Calculated properties

## BaSr2Ca (space group Pmm2)
r2SCAN results
field gradient's asymmetry (Ba): 0.55
field gradient's asymmetry (Ca): 0.17

## Zr3PdPt2Zn2In (space group Amm2)
r2SCAN results
field gradient's asymmetry (Pd): 0.99
quadrupole coupling size (Pd): 68.3 MHz
highest NQR line (Pd): 18.1 MHz
field gradient Vzz (Zn): -1.44 ×10²¹ V/m²
field gradient's asymmetry (Zn): 0.85

## W3RuIr2 (space group P4/mmm)
r2SCAN results
field gradient's asymmetry (Ru): 0.00

## ScNi2Cu (space group P4/mmm)
r2SCAN results
field gradient's asymmetry (Cu): 0.00
quadrupole coupling size (Cu): 12.1 MHz
highest NQR line (Cu): 6.07 MHz

## HfPt6Al (space group P4/mmm)
r2SCAN results
field gradient's asymmetry (Hf): 0.00
field gradient Vzz (Al): -0.05 ×10²¹ V/m²
field gradient's asymmetry (Al): 0.00

## Sc6O2N (space group R-3)
r2SCAN results
field gradient's asymmetry (N): 0.00

## Zr4AuC2P (space group P-6m2)
r2SCAN results
field gradient's asymmetry (C): 0.00
field gradient Vzz (P): -0.81 ×10²¹ V/m²
field gradient's asymmetry (P): 0.00

## Cu3ZnTe4 (space group P-43m)
r2SCAN results
field gradient's asymmetry (Te): 0.00

## Y2Ir5GeB2 (space group P4/mbm)
r2SCAN results
field gradient's asymmetry (B): 0.40